Computed values

## Al₂Th₃C₂ (#139)
DFT-r2SCAN results
unit cell volume: 295.1 Å³
number of atoms in the cell: 14

## Y₂S₃ (yttrium sulfide) (#12)
r2SCAN+rVV10 results
unit cell volume: 510.8 Å³
number of formula units Z: 4

## RuMnLaP₂ (#119)
DFT-r2SCAN results
unit cell volume (10 atoms): 169.2 Å³

## Al₃CuNiRu (#99)
HSEsol results
unit cell volume (6 atoms): 75.02 Å³

## Sn₂HfS₅Se (#156)
rVV10 results
unit cell volume (9 atoms): 214.1 Å³

## RuCuAl4 (C2/m)
DFT (LDA) results
unit cell volume (12 atoms): 162.1 Å³

## MgZr2Rh (P4mm)
DFT-PBEsol results
unit cell volume (Z = 1): 76.62 Å³

## Fe₈Rb₂CsTe₈ (#71)
DFT-r2SCAN results
unit cell volume: 1126 Å³
number of formula units Z: 2

## TlSc₂Se (#160)
DFT-r2SCAN results
unit cell volume (hexagonal axes, 12 atoms): 273.6 Å³

## Ag₂ZnPd₄ (#71)
DFT-HSE06 results
unit cell volume (Z = 2): 217.8 Å³

## NaPb2GaO4 (I-42m)
MACE-MPA-0 (machine-learned potential) results
unit cell volume (16 atoms): 294.0 Å³

## HgCa₂AsP (#36)
r2SCAN+rVV10 results
unit cell volume (Z = 4): 476.6 Å³